## MoNNa5O4 in Cmcm
r2SCAN shifted to the HSE06 gap results
n (E ∥ a, λ = 589 nm): 1.87
b-axis refractive index at 589 nm: 1.94
real part of the refractive index for E ∥ c at 589 nm: 1.86

## La2GeTe in R3m
r2SCAN+rVV10 shifted to the HSE06 gap results
index of refraction at 589 nm for light polarized perpendicular to the c-axis: 3.58
real part of the refractive index for E ∥ c at 589 nm: 3.41

## Rb2MnH5 in P4/mmm
r2SCAN shifted to the HSE06 gap results
index of refraction at 589 nm for light polarized perpendicular to the c-axis: 1.78
real part of the refractive index for E ∥ c at 589 nm: 2.09

## ZnPtF5 in C2/c
r2SCAN shifted to the HSE06 gap results
refractive index n for 589 nm light polarised at 34° to the c axis: 1.66
b-axis refractive index at 589 nm: 1.66
refractive index for 589 nm light polarised at an angle of 56° to the a-axis: 3.08